{"formula": "Al2Hf4CN", "sg": "P-3m1, #164", "case": "(11-20) face, t_film = 8.0 Å", "xc": "DFT-PBE", "work function [eV]": 3.21}
{"formula": "germanium monoselenide", "case": "nanosheet", "xc": "HSE06@PBE", "theoretical bandgap energy [eV]": 1.62}
{"formula": "InVO4", "sg": "Cmcm", "xc": "PET-OMAD, quasi-harmonic to first order (on a structure that the potential relaxed and DFT didn't)", "mean linear thermal expansivity at room temperature calculated with a machine-learned force field (MLFF) [ppm/°C]": 5.0, "average linear CTE (300–1000 K, MLIP) [ppm/°C]": 6.3, "Grüneisen γ (300 K, ML potential)": 0.50, "α_a(300 K) from a machine-learned interatomic potential [ppm/°C]": 1.3, "coefficient of thermal expansion in the b direction at room temperature calculated with a machine learning interatomic potential [ppm/°C]": 5.3, "α_c (300 K, MLIP) [ppm/°C]": 8.3}
{"formula": "Bi2PbRa2", "sg": "Immm, #71", "xc": "PBEsol with the coupling to phonons", "electronic heat capacity coefficient γ_el [mJ/(mol K²)]": 11.51}